DFT results

Co₄MoTi (F-43m) by r²SCAN -> unit-cell volume 284.7 Å³, number of atoms in the cell 24, volume per atom 11.86 Å³
Co₂MgCs₂Se₄ (P4₂/nnm) by r²SCAN+rVV10 -> unit cell volume (18 atoms) 495.0 Å³
TiNBr (R-3m) by rVV10 -> cell volume V (hexagonal axes, Z = 6) 299.2 Å³, volume per atom 16.62 Å³
NdPdPt2B (P4mm) by r²SCAN -> conventional cell volume 81.40 Å³, number of atoms in the cell 5
Be3Mn4Si3O12S (P-43n) by rVV10 -> unit cell volume (46 atoms) 573.2 Å³
Al₄Ni₃ (C2/m) by GGA-PBEsol -> unit cell volume 196.3 Å³, number of atoms in the cell 14, volume per atom 14.02 Å³
AgSr₂LiP₂ (P-6m2) by AM05 -> cell volume 133.4 Å³, number of atoms in the cell 6
Nb₂ScO₆ (P4₂/mnm) by r²SCAN -> unit-cell volume (18 atoms) 213.8 Å³